- In2PaCl6 (No. 14): r2SCAN+rVV10 me* (DOS) 13 m_0, Nc at 300 K 1.2e+21 cm⁻³, ΔE to next CB (same spin) 0.00 eV, density of states effective mass of holes 17 m_0, effective density of states in the valence band at 300 K 1.7e+21 cm⁻³, energy separation to the next valence band of the same spin 1.75 eV
- Ac3ONSe2 (No. 12): r2SCAN+rVV10 average Bader charge of Ac 2.03 e, average Bader charge of O -1.45 e, average Bader charge of N -1.85 e, average Bader charge of Se -1.40 e
- Sr2ZnBiAs (No. 36): r2SCAN+rVV10 (remark: without LO-TO splitting) highest phonon wavenumber at q = 0 (without LO–TO splitting) 227 cm^-1
- MgCm2VO6 (C2/m): r2SCAN+U shifted to the HSE06 gap theoretical E_onset − Eg 0.43 eV, direct optical absorption onset E_onset at 10 μm⁻¹ 4.20 eV, direct absorption coefficient at 589 nm 0.00 per μm, limiting efficiency of a 0.5-micrometre-thick solar cell based on the direct absorption spectrum 2.7 %
- Sc6Rh5Ag (No. 71): r2SCAN E_f -0.91 eV atom⁻¹
- LaAl(BO3)2 (No. 148), at 300 K: r2SCAN phonon frequency below which 50% of the heat is carried for a grain size of 100 nm 97 cm^-1, phonon frequency below which 90% of the heat is carried for a grain size of 100 nm 347 cm^-1
- antifluorite K2Se (No. 225): r2SCAN+rVV10 E_f -1.29 eV atom⁻¹ [experimental value: formation enthalpy -373 kJ/mol, or -1.29 eV/atom (CaF2 structure (C1), 298 K)]
- NiCu2Al4 (No. 139): r2SCAN ε1 at 633 nm 5.0, ε2 at 633 nm 31
- wurtz-kesterite Ag2ZnSiS4, Si vacancy (V_{Si}): r2SCAN with HSE06 band edges (remark: further charges may be stable) ε(-/2-) − Ev 1.81 eV, Ec − ε(-/2-) 1.14 eV, ε(2-/4-) − Ev 2.95 eV, Ec − ε(2-/4-) 0.01 eV
- TlCd2InF8 (No. 10): r2SCAN effective electron mass at 2° to the c direction 0.63 m_0, effective mass of electrons at an angle of 2° to the normal of the (100) plane 0.68 m_0, electron effective mass along b 1.2 m_0
- Ti3Mo2Pd (No. 123): r2SCAN K0 175 GPa
- RuSi2 (No. 64): r2SCAN K0 201 GPa
- half-Heusler ZrRhBi, p-type carriers: r2SCAN with spin–orbit coupling (remark: The undoped crystal's own electrons and holes change the coefficient by 10 μV/K or more up to 10¹⁸ per cm³ at 900 K, and the second set's often at heavier doping and lower temperature too. Those values hang on the gap, and on giving electrons and holes the same relaxation time. HSE06 gives these bands a gap of 1.25 eV) maximum power factor divided by relaxation time at 300 K 7.9 ×10¹⁰ W/(m K² s), maximum power factor divided by relaxation time at 600 K 29 ×10¹⁰ W/(m K² s), maximum power factor divided by relaxation time at 900 K 61 ×10¹⁰ W/(m K² s)
- Mg3P2 (No. 137): r2SCAN electron mass m* in the basal (ab) plane 0.35 m_0, me* along c 0.34 m_0
- NaTl2Sc3F12 (R-3m): r2SCAN shifted to the HSE06 gap ordinary-ray index of refraction at a wavelength of 589 nm 1.56, nc(589 nm) 1.60
- AuSbTe (001) (No. 15), outermost layer Te, subsurface Au, from the bulk band edges: HSE06 surface ionisation energy 5.55 eV
- Ga2SeS (No. 160), -1% uniaxial strain along [1-100]: HSE06+D3(BJ) min. optical phonon freq. at Γ (imag. as negative) 24.01 cm^-1
- LiEuGe2 (No. 62): r2SCAN logarithmic volume derivative of the magnetic moment 0.05, inverse volume compressibility 45.2 GPa
- TlAg2Np3S8 (R3m): r2SCAN+rVV10 dNN(Ag–S) 2.52 angstrom, dNN(Np–S) 2.68 angstrom, dNN(Tl–S) 2.71 angstrom
- C15 LaNi2 (Fd-3m), (100) surface, ending in half a plane of La over 2 Ni: r2SCAN direction-averaged surface stress (tensile positive) 1.8 N/m
- PdPt2B (No. 62): r2SCAN energy width ΔE of the hyperbolic window 0.00 eV, avg. Im ε_inter for λ from 800 to 2500 nm 47
- Cu2O(110) [Pn-3m]/CdS(110) [F-43m]: r2SCAN+rVV10 with HSE06 band edges valence band offset Ev(Cu2O) − Ev(CdS) 0.79 eV, conduction band offset Ec(Cu2O) − Ec(CdS) 0.63 eV
- Cd4Te3S (Pmn21), interstitial H: HSE06 ε(+/-) − Ev 1.48 eV, Ec − ε(+/-) 0.16 eV
- TaMoNi6 (No. 25): r2SCAN D(EF) 0.66 per eV per atom
- YSi2(10-10) [P6/mmm]/BeSe(110) [F-43m]: r2SCAN+rVV10 minimum distance across the interface d_min 2.21 angstrom, interface dipole -0.282 eV
- LaS(100) [Fm-3m]/Cu(110) [Fm-3m], fit 4: r2SCAN+rVV10 work of separation 1.66 J m-2, minimum distance across the interface d_min 2.42 angstrom, CPD -2.46 eV
- Y5PSe5 (No. 12): r2SCAN+rVV10 CIE L* 44, CIELAB a* -8, CIE b* -13, CIELAB chroma C* 15
- Ca2MgZnBi4 (C2): r2SCAN+SOC (remark: doubtful) average DOS within approximately ±0.4 eV of the Fermi level 0.179 states/eV per atom
- L12 TiAl3 (No. 221), neutral Ti vacancy (V_{Ti}), Ti-rich: r2SCAN defect formation energy 1.17 eV
- CaPd2Si2 (No. 129): r2SCAN (remark: metallic, and in good metals electrons carry most of the heat) Pugh's ductility index (B/G) 2.95, longitudinal speed of sound 5.30 km/s, transverse sound velocity 2.56 km/s, mean sound velocity vm 2.88 km/s, Debye temperature 330 K, minimum phonon thermal conductivity 0.86 W m⁻¹ K⁻¹
- Mg2MoO5 (Cmcm), at 15 GPa: HSE06 theoretical Eg (direct) 3.476 eV, median photon energy of the optical transitions 6.869 eV
- C16H12O2S9 (P-1): r2SCAN+rVV10 E_above_hull 236 meV/atom, cohesion energy 4.73 eV atom⁻¹, crystal density 1.80 g cm⁻³